{"compound": "rhombohedral Be3Zn2Se5", "space_group": "R3m, rhombohedral", "method": "MACE-MPA-0+D3(BJ) (machine-learned potential)", "conventional cell volume (hexagonal axes) [Å³]": 578.2, "number of atoms in the cell": 30}
{"compound": "Hf4ZnGa11", "space_group": "P4mm", "method": "r2SCAN meta-GGA", "conventional cell volume [Å³]": 266.1, "number of formula units Z": 1}
{"compound": "tetragonal Mn4N3", "space_group": "I4/mmm, tetragonal", "method": "r2SCAN meta-GGA", "conventional cell volume [Å³]": 142.4, "number of formula units Z": 2}
{"compound": "trigonal BaPt2O5", "space_group": "P-3m1, trigonal", "method": "r2SCAN meta-GGA", "conventional cell volume [Å³]": 455.4, "number of formula units Z": 4}
{"compound": "cubic Cs2NaSbBr6", "space_group": "Fm-3m, cubic", "method": "SevenNet-0 (machine-learned potential)", "conventional cell volume [Å³]": 1548, "number of atoms in the cell": 40}
{"compound": "tetragonal Ca4LaSe5", "space_group": "I4/mmm, tetragonal", "method": "r2SCAN meta-GGA", "conventional cell volume [Å³]": 533.8, "number of atoms in the cell": 20}
{"compound": "trigonal ZrMoN2", "space_group": "P-3m1, trigonal", "method": "DFT (PBE)", "conventional cell volume [Å³]": 44.44, "number of formula units Z": 1}
{"compound": "tetragonal SrLiCuO2", "space_group": "P-4m2, tetragonal", "method": "DFT (PBEsol)", "conventional cell volume [Å³]": 276.8, "number of atoms in the cell": 20}
{"compound": "Ba4Pt8AsP3", "space_group": "C222", "method": "r2SCAN meta-GGA", "conventional cell volume [Å³]": 849.2, "number of formula units Z": 2}
{"compound": "orthorhombic Ta2NbGe", "space_group": "Cmcm, orthorhombic", "method": "r2SCAN meta-GGA", "conventional cell volume [Å³]": 279.4, "number of atoms in the cell": 16}
{"compound": "orthorhombic NbVCr", "space_group": "Imma, orthorhombic", "method": "r2SCAN meta-GGA", "conventional cell volume [Å³]": 173.3, "number of formula units Z": 4}
{"compound": "monoclinic K2PBr5", "space_group": "C2, monoclinic", "method": "DFT (PBEsol)", "conventional cell volume (Z = 2) [Å³]": 628.8}
{"compound": "tetragonal BiZnSbO", "space_group": "P4/nmm, tetragonal", "method": "r2SCAN meta-GGA", "conventional cell volume (8 atoms) [Å³]": 163.9}
{"compound": "Sb2As2Se3Te3", "space_group": "Pm", "method": "PBE+D3(BJ)", "conventional cell volume [Å³]": 551.3, "number of formula units Z": 2}
{"compound": "hexagonal NbSnS2Se2", "space_group": "P-6m2, hexagonal", "method": "PBE+D3(BJ)", "conventional cell volume (Z = 1) [Å³]": 128.1}
{"compound": "tetragonal ZrMoPd6", "space_group": "P4/mmm, tetragonal", "method": "r2SCAN meta-GGA", "conventional cell volume [Å³]": 123.8, "number of atoms in the cell": 8, "volume per atom [Å³]": 15.48}